LiCrP2O7 (space group P21), at 600 K
functional: r²SCAN+U
lattice thermal conductivity along the a axis within a single 100 nm grain: 2.6 W/mK
κL along b in a single 100 nm grain: 2.2 W/mK
intragranular κ_lat along the c axis (grain size 100 nm): 2.2 W/mK

VMoO₅ (space group Cm)
functional: r²SCAN+U
elastic constant C46: 5.0 GPa